Calculated properties

* GeO5SrTi (P2_1/c): HSE06 electronic dielectric constant 3.91, refractive index n 1.98, birefringence 0.143, normal-incidence reflectance below the band gap 0.108, αe 12.0 Å³ per formula unit
* CuMo2O8Sb (C2/c): HSE06 electronic dielectric constant 6.91, refractive index n 2.63, birefringence 0.308, normal-incidence reflectance below the band gap 0.201, αe 23.2 Å³ per formula unit
* MnNiO12V4 (C2): HSE06 electronic dielectric constant 4.11, refractive index n 2.03, birefringence 0.051, normal-incidence reflectance below the band gap 0.115, αe 29.6 Å³ per formula unit
* As2BRb3 (C2/c): HSE06 electronic dielectric constant 4.27, refractive index n 2.07, birefringence 0.475, normal-incidence reflectance below the band gap 0.121, αe 25.3 Å³ per formula unit
* Ba3O7V2 (I4/mmm): r²SCAN+U and PBEsol+U (remark: has imaginary modes) electronic dielectric constant 6.00, refractive index n 2.45, birefringence 0.043, normal-incidence reflectance below the band gap 0.177, αe 25.1 Å³ per formula unit, highest infrared-active longitudinal optical mode frequency 658 cm^-1
* Na2MgSi5O12 (P2/c): r2SCAN electronic dielectric constant 2.72, ionic contribution to the dielectric constant 4.37, refractive index n 1.65, birefringence 0.013, normal-incidence reflectance below the band gap 0.060, αe 17.7 Å³ per formula unit
* As4S3Se2 (C2/c): r²SCAN and r²SCAN+rVV10 (remark: has imaginary modes) electronic dielectric constant 8.65, refractive index n 2.94, birefringence 0.728, normal-incidence reflectance below the band gap 0.243, αe 39.6 Å³ per formula unit, highest infrared-active longitudinal optical mode frequency 361 cm^-1
* Mg6ZnVO8 (P4/mmm): HSE06 electronic dielectric constant 3.41, refractive index n 1.85, birefringence 0.013, normal-incidence reflectance below the band gap 0.088, αe 16.1 Å³ per formula unit
* Dy3TaO7 (C2221): HSE06 electronic dielectric constant 3.99, refractive index n 2.00, birefringence 0.040, normal-incidence reflectance below the band gap 0.111, αe 17.4 Å³ per formula unit
* Mg3O6Te (R-3): r²SCANh electronic dielectric constant 3.02, lowest zone-center optical phonon frequency 154 cm^-1, highest Γ-point phonon frequency including LO–TO splitting 822 cm^-1
* VO2F (Cc): HSE06 electronic dielectric constant 4.34, refractive index n 2.08, birefringence 0.418, normal-incidence reflectance below the band gap 0.124, αe 6.14 Å³ per formula unit
* Ag2InBS4 (I-4): r2SCAN electronic dielectric constant 6.83, ionic contribution to the dielectric constant 3.09, refractive index n 2.61, birefringence 0.036, normal-incidence reflectance below the band gap 0.199, αe 25.5 Å³ per formula unit